DFT results

Sr2GeO4 in I4/mmm, no. 139; DFT-PBEsol; highest Γ-point phonon frequency of the simulation cell 742.9 cm-1
Sr3Sc4O9 in R3, no. 146; DFT-r2SCAN (remark: signs depend on the cell's orientation); r33 (ionic) -4.96 pm/V; r11 (ionic) 0.66 pm/V; r13 (ionic) -0.77 pm/V; r22 (ionic) 0.32 pm/V; r41 (ionic) -0.23 pm/V; r51 (ionic) 0.05 pm/V
Mg4TeSe2S in P-4m2, F on Te's site; r²SCAN+rVV10 with HSE06 band edges; number of unpaired electrons per defect of charge +1 0.00; number of unpaired electrons per defect of charge 0 1; number of unpaired electrons per defect of charge -1 0.00
TiRhZn4 in F-43m, no. 216; DFT-r2SCAN; m(Ti) 0.88 μB; m(Rh) -0.05 μB